DFT results

| Crystal | Symmetry | System | Functional | Largest Nb–ligand distance in the first coordination shell [Å] | Mean strain normal to the load axis [%] |
|---|---|---|---|---|---|
| HfNb2MoC4 | C2/m | +1.5% uniaxial strain along [001] | DFT (r2SCAN) | 2.317 | -0.378 |